DFT results

* Pt2PdGa (P4/mmm): DFT (PBEsol) unit cell volume 58.31 Å³, number of formula units Z 1
* SrAlGe (P63/mmc, no. 194): r2SCAN meta-GGA volume of the unit cell 305.9 Å³, number of formula units Z 4